| Compound | Space group | Functional | Result |
|---|---|---|---|
| CsLiO2Zn | I-4m2 | GGA-PBEsol | unit cell volume (10 atoms) 147.8 Å³; volume per atom 14.78 Å³ |
| CoGa2Li | Fm-3m | r2SCAN+rVV10 | unit cell volume 194.6 Å³; number of formula units Z 4; volume per atom 12.16 Å³ |